Computed values

## amorphous hafnium zirconium oxide (Zr/(Hf+Zr) = 0.36)
r²SCAN+rVV10 results
remark: a learned potential made the glass
lattice vibrational entropy at 300 K: 2.38 k_B per atom
zero-point energy per atom: 67.5 meV/atom

## melt-quenched amorphous aluminum hafnium zirconium silicon oxide (Hf/(Al+Hf+Zr+Si) = 0.16, Zr/(Al+Hf+Zr+Si) = 0.16, Si/(Al+Hf+Zr+Si) = 0.05)
r²SCAN+rVV10 results
remark: a learned potential made the glass
lattice vibrational entropy at 300 K: 1.84 k_B per atom
zero-point energy per atom: 83.9 meV/atom

## amorphous Si50La25Zr25 oxide
r²SCAN+rVV10 results
remark: a learned potential made the glass
lattice vibrational entropy at 300 K: 2.16 k_B per atom
zero-point energy per atom: 82.9 meV/atom

## melt-quenched amorphous As–Se–S (22 at.% As, 49 at.% Se and 29 at.% S)
r²SCAN+rVV10 results
remark: a learned potential made the glass
lattice vibrational entropy at 300 K: 4.79 k_B per atom
zero-point energy per atom: 30.6 meV/atom

## amorphous Fe64P20Ta16
r²SCAN results
remark: a learned potential made the glass
lattice vibrational entropy at 300 K: 3.58 k_B per atom
zero-point energy per atom: 38.6 meV/atom

## melt-quenched amorphous Ge–Sb–Te (23 at.% Ge, 47 at.% Sb and 30 at.% Te)
r²SCAN+rVV10 results
remark: a learned potential made the glass
lattice vibrational entropy at 300 K: 5.58 k_B per atom
zero-point energy per atom: 20.3 meV/atom

## a-Co–Fe–Nb–B (56 at.% Co, 22 at.% Fe, 17 at.% Nb and 5 at.% B)
r²SCAN results
remark: a learned potential made the glass
lattice vibrational entropy at 300 K: 3.57 k_B per atom
zero-point energy per atom: 37.7 meV/atom

## melt-quenched amorphous titanium niobium tantalum bismuth oxide (Nb/(Ti+Nb+Ta+Bi) = 0.26, Ta/(Ti+Nb+Ta+Bi) = 0.24, Bi/(Ti+Nb+Ta+Bi) = 0.2)
r²SCAN+rVV10 results
remark: a learned potential made the glass
lattice vibrational entropy at 300 K: 2.51 k_B per atom
zero-point energy per atom: 68.7 meV/atom

## melt-quenched amorphous BSiON (21 at.% B, 16.5 at.% Si, 58.8 at.% O and 3.8 at.% N)
r²SCAN+rVV10 results
remark: a learned potential made the glass
lattice vibrational entropy at 300 K: 1.60 k_B per atom
zero-point energy per atom: 119 meV/atom

## melt-quenched amorphous Si0.543C0.298N0.16:H (6 at.% H, ρ = 2.191 g/cm³)
r²SCAN+rVV10 results
remark: a learned potential made the glass
lattice vibrational entropy at 300 K: 1.44 k_B per atom
zero-point energy per atom: 101 meV/atom

## amorphous Hf76Ti13Al11 oxide
r²SCAN+rVV10 results
remark: a learned potential made the glass
lattice vibrational entropy at 300 K: 2.31 k_B per atom
zero-point energy per atom: 70.8 meV/atom

## melt-quenched amorphous titanium niobium tantalum oxide (Nb/(Ti+Nb+Ta) = 0.3, Ta/(Ti+Nb+Ta) = 0.07)
r²SCAN+rVV10 results
remark: a learned potential made the glass
lattice vibrational entropy at 300 K: 2.13 k_B per atom
zero-point energy per atom: 74.0 meV/atom